PBEsol predicts that Ge substituting for Ga (next to 1 As and 3 Sb) in In5Ga2As3Sb4 (Cm) (1 in 6) has a computed ε(lowest unoccupied) − ε(highest occupied) of 0.000 eV.
HSE06 predicts that Ir substituting for Ca in cubic CaSiO3 perovskite (Pm-3m) (1 in 7) has a computed ε(lowest unoccupied) − ε(highest occupied) of 2.845 eV, a total magnetization of the cell of 3 μ_B and a maximum local spin moment of 2.507 μ_B.
HSE06+D3(BJ) predicts that a neutral Mo-site vacancy (site 4 of 4) in trigonal ordered MoS0.25Se1.25Te0.5 (P3m1, no. 156) (supercell size: 36 atoms) (remark: doubtful: the moment doesn't fit the electron count, so bands are partly filled on this k-mesh) has a computed ε(lowest unoccupied) − ε(highest occupied) of 0.000 eV, a total magnetization of the cell of 1 μ_B and a maximum local spin moment of 0.207 μ_B.
LDA predicts that a neutral S-site vacancy (site 2 of 3) in triclinic ordered Hf0.5Zr0.5S0.75Se1.25 (P1, no. 1) (supercell size: 48 atoms) has a computed ε(lowest unoccupied) − ε(highest occupied) of 0.000 eV.
HSE06 predicts that Nb substituting for Mo in H2MoO3Cl2 (Pmn21) (1 in 4) has a computed ε(lowest unoccupied) − ε(highest occupied) of 1.621 eV, a total magnetization of the cell of 1 μ_B and a maximum local spin moment of 0.637 μ_B.
GW (G0W0 from r2SCAN) predicts that a neutral P-on-In antisite defect (site 1 of 3) in monoclinic ordered In0.5Al0.5P (Cm, no. 8) (supercell size: 36 atoms) has a computed ε(lowest unoccupied) − ε(highest occupied) of 1.049 eV.
HSE06 gives a neutral La-on-Y antisite defect in rhombohedral Y3La5Sb8 (R-3m, no. 166) (supercell size: 32 atoms) a computed ε(lowest unoccupied) − ε(highest occupied) of 0.000 eV.
PBEsol+D3 gives a Ge-on-As substitution (site 1 of 2) in orthorhombic Ga4As3Bi (Amm2, no. 38) (Ge doping level: 16.7%) a computed ε(lowest unoccupied) − ε(highest occupied) of 0.000 eV.
HSE06 predicts that a Sn-on-As substitution (site 1 of 4) in triclinic Ga7BAs4Sb4 (P1, no. 1) (1 in every 8 substituted) has a computed ε(lowest unoccupied) − ε(highest occupied) of 0.000 eV.
WC gives a N-on-O substitution (site 3 of 3) in monoclinic WNiCa2O6 (P2_1/c, no. 14) (1 in every 24 substituted) a computed ε(lowest unoccupied) − ε(highest occupied) of 0.138 eV.
HSE06 gives a neutral Si-site vacancy (9-fold site) in monoclinic Ni4Ti3Si4 (C2/m, no. 12) (supercell size: 33 atoms) a computed ε(lowest unoccupied) − ε(highest occupied) of 0.000 eV.
r2SCAN+D3(BJ) predicts that a neutral Sn-on-Cd antisite defect in orthorhombic SnCdK2 (Cmcm, no. 63) (supercell size: 32 atoms) (remark: doubtful: the moment doesn't fit the electron count, so bands are partly filled on this k-mesh) has a computed ε(lowest unoccupied) − ε(highest occupied) of 0.000 eV.